Computed values

[PBEsol] CdIn₂Se₄ [I-42m]: min. optical phonon freq. at Γ (imag. as negative) = 55.26 1/cm
[r2SCAN+rVV10] NbIr (101) [P4/mmm]/NbP (001) [I4₁md] interface: minimum distance across the interface d_min = 2.67 angstrom